Simulation summary

Task: estimate the MACE-MPA-0 (machine-learned potential) result for NbPt6Sn (P4/mmm, tetragonal).
Answer: volume of the unit cell 131.1 Å³ and number of atoms in the cell 8